DFT results

crystal  symmetry  system  method  remark  result
Y<sub>5</sub>Mg<sub>4</sub>Ru  P4/mmm  -  r2SCAN  -  magnetisation 0.027 T; spin polarisation at Fermi level 12 %
Ca<sub>5</sub>LaTl<sub>6</sub>  Cmmm  -  r2SCAN  -  width of hyperbolic range 0.00 eV; mean interband ε2 from 800 to 2500 nm 31
Hf<sub>2</sub>Cr<sub>3</sub>Pt  R-3m  -  HSE06  -  lowest optical phonon at the zone centre (negative if imaginary) 101.0 cm⁻¹
K<sub>3</sub>Na<sub>2</sub>HgF<sub>9</sub>  P-3m1  -  r2SCAN  -  mean Bader charge (K) 0.90 e; mean Bader charge (Na) 0.89 e; mean Bader charge (Hg) 1.77 e; mean Bader charge (F) -0.70 e
CaBi<sub>2</sub>O<sub>4</sub>  C2/c  (10-1)-oriented surface, top layer O, then O and Ca<sub>2</sub>Bi<sub>2</sub>, from the bulk band edges  r2SCAN  -  surface ionization energy 5.18 eV
cubic SrN<sub>2</sub>O<sub>6</sub> (110)/chalcopyrite CuAlTe<sub>2</sub> (110) junction  -  -  r2SCAN+rVV10 with HSE06 band edges  -  valence offset (film less substrate) -4.80 eV; conduction offset (film less substrate) -1.13 eV
Cu<sub>2</sub>TiTe<sub>3</sub>  Pmmn  temperature: 600, bands: hse06, carriers: holes, doping: 19  phonons at Γ and the response to a field (r2SCAN+rVV10)  -  static permittivity, as AMSET was given it 12.6; polar phonon's effective energy 26 meV
Zr<sub>6</sub>InGa  Pm-3  -  r2SCAN  -  mean Bader charge (Zr) 0.54 e; mean Bader charge (In) -1.61 e; mean Bader charge (Ga) -1.62 e
Sc<sub>2</sub>ZrCu<sub>3</sub>  Cmmm  -  r2SCAN  -  quadrupole coupling size (Zr) 15.8 MHz; highest NQR line (Zr) 4.71 MHz
Hg<sub>3</sub>ZrSe<sub>2</sub>Cl<sub>6</sub>  P-3m1  -  r2SCAN+rVV10 shifted to the HSE06 gap  -  onset of direct absorption at 1 per μm 4.08 eV; calculated onset above band gap 0.19 eV; onset of direct absorption at 10 per μm 4.37 eV; direct absorption at 589 nm 0.00 per μm; efficiency of an ideal solar cell 0.5 μm thick by direct absorption 0.0 %
copper tantalum telluride (Cu<sub>3</sub>TaTe<sub>4</sub>)  P-43m  -  full matrix elements in PBEsol, on HSE06's bands  -  electron mobility from full matrix elements 58 cm²/(V s)
RbLiCdS2  I-4m2  -  r2SCAN  -  volume 24.4 Å³/atom
Mg3Ni3PtO8  R-3m  -  r2SCAN+U  -  energy above hull 24 meV/atom; density 6.32 g/cm³; formation energy with spin-orbit coupling -1.864 eV/atom
NiIrGe<sub>2</sub>  Pmn2<sub>1</sub>  -  r2SCAN  -  unscreened plasma energy of free electrons 3.64 eV; least unscreened plasma energy over polarisations 2.46 eV; lowest plasmon 20.17 eV; sunlight absorbed by an opaque piece 48 %; daylight through a 10 nm film 24 %; width of hyperbolic range 0.12 eV
TmRuSi  Pnma  -  r2SCAN  -  absorption of a small sphere in water (400 to 700 nm) 14 μm²/μm³; absorption of a small sphere in water (700 to 1350 nm) 5.9 μm²/μm³
NdNi6Ge4  P-6m2  interstitial B  r2SCAN  4f moments left out  binding energy of one added B atom -1.41 eV; volume that one added B atom takes up 9.0 Å³; change of the cell's net moment with one B atom added 0.00 μB